Calculated properties

Compound	Symmetry	Theory	Result
rhenium monosilicide	P213	PBE0	volume of the unit cell 107.4 Å³; number of formula units Z 4
TiZr3SSe7	P3m1	rVV10	volume of the unit cell (12 atoms) 297.4 Å³
Bi4P2S3	P-3m1	r²SCAN+rVV10	volume of the unit cell 229.6 Å³; number of formula units Z 1
NaBa2H5	Cccm	r2SCAN meta-GGA	volume of the unit cell 535.4 Å³; number of formula units Z 4; volume per atom 16.73 Å³